Simulation summary

* Mn2Ni5Co (space group P3m1): MEAM (force field) volume of the unit cell (8 atoms) 90.51 Å³
* Cs3KCu3Ag (space group Pmm2): DFT (PBEsol) volume of the unit cell 286.7 Å³, number of formula units Z 1
* Li2MnP2O7 (space group C2/c): PBE+U volume of the unit cell (48 atoms) 637.4 Å³, volume per atom 13.28 Å³
* cubic cesium potassium antimonide: r2SCAN meta-GGA volume of the unit cell 646.5 Å³, number of atoms in the cell 16, volume per atom 40.41 Å³
* Ca2Ti2O5 (space group P4/mmm): r2SCAN meta-GGA volume of the unit cell 108.8 Å³, number of formula units Z 1, volume per atom 12.09 Å³
* Na3FeF6 (sodium hexafluoroferrate) (space group R3): r²SCAN+U volume of the unit cell (hexagonal axes, Z = 3) 384.9 Å³
* BaGa2Te2S2 (space group Cccm): r²SCAN+rVV10 volume of the unit cell 864.9 Å³, number of formula units Z 4
* 2H-barium cobaltite (space group P6_3/mmc): r²SCAN+U volume of the unit cell 132.4 Å³, number of atoms in the cell 10, volume per atom 13.24 Å³